Calculated properties

compound & symmetry & case & functional & remark & net moment [μB per atom] \\
\hline
(0001) Mn$_3$Ge surface & P6$_3$/mmc, No. 194 & 6.2 Å film & PBEsol & doubtful & 0.72 \\
BeSnSb$_2$ & I$\bar{4}$2d, No. 122 & - & r²SCAN+rVV10 & - & 0.00 \\